Calculated properties

PBEsol, harmonic, at constant volume run on MgSnO2F2 (Pmma), element: Sn finished: harmonic heat capacity at 298 K by PBEsol = 118.2 J/(mol K)
PBEsol, harmonic, at constant volume run on Ni5Ge3 (C2/c), element: Ge finished: harmonic heat capacity at 298 K by PBEsol = 185.6 J/(mol K)
PBEsol, harmonic, at constant volume run on monoclinic SnGe₂O₆ (C2/c) finished: harmonic heat capacity at 298 K by PBEsol = 163.8 J/(mol K)
PBEsol, harmonic, at constant volume run on monoclinic NaNi₃O₆ (sodium nickel oxide) (C2/m) finished: harmonic heat capacity at 298 K by PBEsol = 183 J/(mol K)
PBEsol, harmonic, at constant volume run on tetragonal Th₅SbTe₄ (P4/mmm), element: Te finished: harmonic heat capacity at 298 K by PBEsol = 244 J/(mol K)
PBEsol, harmonic, at constant volume run on Zr5Sb3As (P63/mcm), element: Sb finished: harmonic heat capacity at 298 K by PBEsol = 213.3 J/(mol K)
PBEsol, harmonic, at constant volume run on hcp Au finished: harmonic heat capacity at 298 K by PBEsol = 24.5 J/(mol K); vs experimental value: Au (Fm-3m): heat capacity 26 J/(mol K) (ordinary temperatures)
PBEsol, harmonic, at constant volume run on rhombohedral Zr₅Ga₂C₃ (zirconium gallium carbide) (R3̄m), element: Ga finished: harmonic heat capacity at 298 K by PBEsol = 206 J/(mol K)
PBEsol, harmonic, at constant volume run on tetragonal Sc₂MoO₆ (scandium molybdenum oxide) (P4₂/mnm) finished: harmonic heat capacity at 298 K by PBEsol = 171.0 J/(mol K)
PBEsol, harmonic, at constant volume run on pyrite-type ZnSe2 (Pa-3) finished: harmonic heat capacity at 298 K by PBEsol = 72.0 J/(mol K)
PBEsol, harmonic, at constant volume run on tetragonal intermetallic Ni₂Pt₃ (P4/m) finished: harmonic heat capacity at 298 K by PBEsol = 118.5 J/(mol K)